At the r2SCAN meta-GGA level, Hf4Rh7Si6 [Im-3m] shows a shear elastic modulus of 105 GPa, a Young's modulus of 270 GPa, a negative ratio of transverse to axial strain of 0.28, a crystal density of 10.4 g/cm3, a bulk modulus B of 208 GPa and a universal anisotropy of 0.18.
At the r2SCAN meta-GGA level, Ba5Sc2Nb14O23F2 [I4/mmm] shows a shear elastic modulus of 96 GPa and a Young's modulus of 242 GPa.
At the r2SCAN meta-GGA level, Ag3Ni2O6 [P63/mcm] shows a shear elastic modulus of 35 GPa and a Young's modulus of 97 GPa.
At the r2SCAN meta-GGA level, Zr6AgAu [I4/mmm] shows a shear elastic modulus of 46.8 GPa, a Young's modulus of 123 GPa, a negative ratio of transverse to axial strain of 0.31, a crystal density of 8.20 g/cm3, a bulk modulus B of 110 GPa and a universal anisotropy of 1.1.
At the r²SCAN+rVV10 level, SrHgPb [P63mc] shows a shear elastic modulus of 25 GPa and a Young's modulus of 63 GPa.
At the r2SCAN meta-GGA level, Ag3(NO3)2(SCN) [P-1] shows a shear elastic modulus of 7.1 GPa, a Young's modulus of 19.8 GPa, a negative ratio of transverse to axial strain of 0.40, a crystal density of 4.33 g/cm3, a bulk modulus B of 29.5 GPa and a universal anisotropy of 1.7. As measured, Ag3(NO3)2(SCN) (P-1) has a density of 4.4 g/cm³ (single crystal, X-ray density, X-ray diffraction).
According to r2SCAN meta-GGA, Mg2GaSbO6 [R3] has a shear elastic modulus of 97 GPa and a Young's modulus of 247 GPa.
At the r²SCAN+U level, CoO2 [C2/m] shows a shear elastic modulus of 50 GPa and a Young's modulus of 133 GPa.